Q: What does r2SCAN give for Ti3NbB3O13 [R3]?
A: The unit cell volume (hexagonal axes) is 592.8 Å³ and the number of atoms in the cell is 60.

Task: estimate the r2SCAN result for Sr2CaAlN3 [P4/mmm].
Answer: unit cell volume 128.7 Å³ and number of formula units Z 1

Q: What does r2SCAN give for ThZr2O6 [C2/c]?
A: The unit cell volume is 477.0 Å³ and the number of atoms in the cell is 36.

Q: What does PET-OMAD-S+D3(BJ) (machine-learned potential) give for Ga2AsP [Pmc21]?
A: The cell volume V is 165.6 Å³, the number of formula units Z is 2 and the volume per atom is 20.70 Å³.

Task: estimate the PBE result for Hf2Cd [I4/mmm].
Answer: unit cell volume 131.8 Å³, number of atoms in the cell 6 and volume per atom 21.97 Å³

Task: estimate the SevenNet-0 (machine-learned potential) result for ScInN [R-3m].
Answer: conventional cell volume (hexagonal axes, 18 atoms) 366.7 Å³ and volume per atom 20.37 Å³

Task: estimate the r2SCAN result for Zn2Cd3SeS4 [Cm].
Answer: conventional cell volume 470.9 Å³ and number of formula units Z 2

Q: What does r²SCAN+rVV10 give for CaLaN [R3m]?
A: The conventional cell volume (hexagonal axes) is 218.2 Å³ and the number of atoms in the cell is 9.

Q: What does PBE give for HgSO4 [F-43m]?
A: The cell volume is 615.7 Å³ and the number of atoms in the cell is 24.

Task: estimate the r²SCAN+SOC result for Li2AuSi [F-43m].
Answer: unit cell volume 218.6 Å³, number of formula units Z 4 and volume per atom 13.66 Å³

Task: estimate the PBE result for O3-LiCoO2.
Answer: unit cell volume (hexagonal axes) 98.64 Å³ and number of formula units Z 3

Q: What does r2SCAN give for zircon-type YAsO4 [I41/amd]?
A: The volume of the conventional unit cell is 314.4 Å³ and the number of formula units Z is 4.